formula, symmetry, system, functional, result
Hf3Ge, P4_2/n, "Hf 4f core electrons, reference: hafnium, in space group 194", DFT-r2SCAN, Fermi-level-referenced binding energy (BE) 13.94 eV; XPS binding energy shift -0.26 eV; initial-state component of the XPS chemical shift -0.26 eV; screening contribution to the core-level shift 0.01 eV
monoclinic GeAs, -, -, r²SCAN+rVV10, incompressibility 34 GPa